- orthorhombic PdSn3 [Pmmn], -0.5% biaxial strain in the (001) plane: r²SCAN energy relative to the unstrained cell 0.432 meV/atom, mean in-plane stress, positive in tension -0.453 GPa
- rhombohedral Zr4NbCN4 [R3m], +1.2% biaxial strain in the (0001) plane: GGA-PBEsol energy relative to the unstrained cell 5.139 meV/atom, mean in-plane stress, positive in tension 5.898 GPa
- SiO2 [P6322], -0.8% uniaxial strain along [0001]: PET-OMat-S (machine-learned potential) energy relative to the unstrained cell 0.654 meV/atom, uniaxial stress, positive in tension -1.653 GPa
- monoclinic ScGaN2 [Cm], -1% uniaxial strain along [010]: PET-OMAD-S (machine-learned potential) energy relative to the unstrained cell 0.724 meV/atom, uniaxial stress, positive in tension -1.873 GPa
- RbCuMnTe2 [I-4m2], -2.4% uniaxial strain along [001]: MACE-MPA-0 (machine-learned potential) energy relative to the unstrained cell 1.331 meV/atom, uniaxial stress, positive in tension -0.582 GPa
- rhombohedral As2SSe2 [R-3m], +3% biaxial strain in the (0001) plane, other dimensions held: rVV10 energy relative to the unstrained cell 16.78 meV/atom, mean in-plane stress, positive in tension 3.665 GPa
- monoclinic Y2ScPt6Pd3 [C2/m], +0.75% biaxial strain in the (010) plane: PET-MAD-S 1.6 (machine-learned potential) energy relative to the unstrained cell 1.354 meV/atom, mean in-plane stress, positive in tension 1.728 GPa
- trigonal InGaAs2 [P3m1], +0.8% biaxial strain in the (10-10) plane: OFR2 energy relative to the unstrained cell 0.758 meV/atom, mean in-plane stress, positive in tension 0.947 GPa
- orthorhombic Ga2Al2As3Sb [Cmm2], +2% uniaxial strain along [010]: GGA-PBEsol energy relative to the unstrained cell 2.856 meV/atom, uniaxial stress, positive in tension 1.871 GPa
- wurtzite zinc telluride [P63mc], +2% uniaxial strain along [11-20], other dimensions held: PET-OMAD-S+D3(BJ) (machine-learned potential) energy relative to the unstrained cell 2.800 meV/atom, uniaxial stress, positive in tension 1.657 GPa
- cubic tungsten [Im-3m], -1.5% uniaxial strain along [110], other dimensions held: GFN1-xTB (tight binding) energy relative to the unstrained cell 5.870 meV/atom, uniaxial stress, positive in tension -7.806 GPa
- tetragonal AgSc2AsSe2 [I-4m2], +3% uniaxial strain along [100], other dimensions held: r²SCAN energy relative to the unstrained cell 5.608 meV/atom, uniaxial stress, positive in tension 2.133 GPa
- trigonal Ge6SiC [P3m1], -0.75% biaxial strain in the (0001) plane: PET-OMAD-S (machine-learned potential) energy relative to the unstrained cell 1.153 meV/atom, mean in-plane stress, positive in tension -1.271 GPa
- trigonal MgHg5Se4Te2 [P3m1], +2% biaxial strain in the (0001) plane, other dimensions held: LDA energy relative to the unstrained cell 8.040 meV/atom, mean in-plane stress, positive in tension 2.147 GPa
- tetragonal Al4AsSb3 [P-4m2], +1% uniaxial strain along [100]: PET-MAD-S 1.6 (machine-learned potential) energy relative to the unstrained cell 0.661 meV/atom, uniaxial stress, positive in tension 0.777 GPa
- monoclinic Rb2ZrCl2I4 [C2/m], +1.5% biaxial strain in the (001) plane: GGA-PBEsol energy relative to the unstrained cell 1.393 meV/atom, mean in-plane stress, positive in tension 0.386 GPa
- zircon-type lutetium phosphate, -1.5% uniaxial strain along [001]: GGA-PBEsol energy relative to the unstrained cell 2.642 meV/atom, uniaxial stress, positive in tension -4.998 GPa
- rhombohedral In6AlSb7 [R3m], -1.5% uniaxial strain along [1-100]: SevenNet-0 (machine-learned potential) energy relative to the unstrained cell 0.904 meV/atom, uniaxial stress, positive in tension -0.536 GPa
- orthorhombic Sc4PAs3 [Cmmm], -1.5% uniaxial strain along [010]: PET-OMat-S (machine-learned potential) energy relative to the unstrained cell 2.805 meV/atom, uniaxial stress, positive in tension -3.041 GPa
- monoclinic Al2SSe2 [Cc], -0.5% uniaxial strain along [001]: MACE-MPA-0 (machine-learned potential) energy relative to the unstrained cell 0.130 meV/atom, uniaxial stress, positive in tension -0.333 GPa
- C10F8 [P21/c], +0.8% uniaxial strain along [010]: rVV10 energy relative to the unstrained cell 0.007 meV/atom, uniaxial stress, positive in tension 0.074 GPa
- monoclinic Hf2NiSi2 [C2/m], +2.4% biaxial strain in the (001) plane: PET-OMat-S (machine-learned potential) energy relative to the unstrained cell 16.46 meV/atom, mean in-plane stress, positive in tension 6.701 GPa
- monoclinic Cu4HfZrSe6 [Pm], +1.6% uniaxial strain along [010]: PET-OMAD-S+D3(BJ) (machine-learned potential) energy relative to the unstrained cell 1.605 meV/atom, uniaxial stress, positive in tension 1.672 GPa
- trigonal PbSiP2 [P3m1], -1.5% biaxial strain in the (0001) plane: optB88-vdW energy relative to the unstrained cell 4.826 meV/atom, mean in-plane stress, positive in tension -1.896 GPa
- orthorhombic Sc2AlN3 [Immm], +3.6% uniaxial strain along [010]: GGA-PBEsol energy relative to the unstrained cell 11.23 meV/atom, uniaxial stress, positive in tension 9.343 GPa
- CdInGaSe2Te2 [C2], -1.2% uniaxial strain along [001]: r²SCAN energy relative to the unstrained cell 0.400 meV/atom, uniaxial stress, positive in tension -0.337 GPa
- monoclinic Mg2Cd3ZnO6 [P2/m], -1% uniaxial strain along [010]: r²SCAN energy relative to the unstrained cell 0.730 meV/atom, uniaxial stress, positive in tension -1.824 GPa
- monoclinic RuZr5N5 [C2/m], +1.5% uniaxial strain along [100]: GGA-PBEsol (remark: doubtful) energy relative to the unstrained cell 1.724 meV/atom
- Ir3Co [I4/mmm], +1% uniaxial strain along [001]: LDA (remark: doubtful) energy relative to the unstrained cell 1.894 meV/atom, uniaxial stress, positive in tension 4.629 GPa
- orthorhombic Rb2Cu2HfS4 [C222], +3% uniaxial strain along [001], other dimensions held: LDA+U energy relative to the unstrained cell 5.071 meV/atom, uniaxial stress, positive in tension 2.391 GPa
- KHI2 [I4/mcm], +1.5% biaxial strain in the (001) plane: r²SCAN energy relative to the unstrained cell 1.432 meV/atom, mean in-plane stress, positive in tension 0.427 GPa
- trigonal magnesium orthotitanate [P-3m1], +4.5% shear strain between [1-100] and [0001]: MACE-MPA-0 (machine-learned potential) energy relative to the unstrained cell 2.760 meV/atom, shear stress 1.727 GPa